rhombohedral La3Cu3MnO7 [R3m]; r2SCAN+U; mass density: 5.30 g/cm^3
rhombohedral BiZn2Mn2AlTe4 [R3m]; r2SCAN+rVV10; mass density: 5.47 g/cm^3; energy above the convex hull of competing phases: 59 meV per atom; E_coh: 3.07 eV per atom
monoclinic In2Te2S [C2/m]; r2SCAN+rVV10; mass density: 4.94 g/cm^3
triclinic CaSiO2 [P-1]; r2SCAN meta-GGA; mass density: 2.84 g/cm^3; energy above the convex hull of competing phases: 93 meV per atom; E_coh: 5.93 eV per atom
orthorhombic AgCdVO4 [Pnma]; r2SCAN meta-GGA; mass density: 5.94 g/cm^3; energy above the convex hull of competing phases: -22 meV per atom; E_coh: 4.61 eV per atom
monoclinic Cu3V4S8 [Cm]; r2SCAN meta-GGA; mass density: 4.25 g/cm^3
amorphous ZnO–SnO2–In2O3–Ga2O3 (41.5 mol% ZnO, 32.7 mol% SnO2, 13.2 mol% In2O3, 12.6 mol% Ga2O3); r2SCAN+rVV10 (remark: a learned potential made the glass); ρ: 6.08 g/cm^3
rhombohedral Y2Cu2Se [R-3m]; HSE06 hybrid DFT; mass density: 5.99 g/cm^3; energy above the convex hull of competing phases: 32 meV per atom
sulvanite Cu3NbSe4 [P-43m]; r2SCAN+rVV10; mass density: 5.63 g/cm^3; energy above the convex hull of competing phases: -72 meV per atom; E_coh: 4.32 eV per atom
ScIr7 [Fm-3m]; r2SCAN meta-GGA; mass density: 19.87 g/cm^3; energy above the convex hull of competing phases: -61 meV per atom; E_coh: 7.10 eV per atom; density of states at the Fermi level: 0.62 per eV per atom
trigonal MgBi2O6 [P-31m]; HSE06 hybrid DFT; mass density: 7.742 g/cm^3; average nearest-neighbour interatomic distance: 2.107 Å; lattice constant a: 5.418 Å; lattice constant c: 4.541 Å; mean distance d_avg of the 6 nearest atoms from the Bi site: 2.097 Å
orthorhombic Zn2RhO4 [Imma]; r2SCAN meta-GGA; mass density: 6.48 g/cm^3; energy above the convex hull of competing phases: 53 meV per atom; E_coh: 4.09 eV per atom; density of states at the Fermi level: 0.35 per eV per atom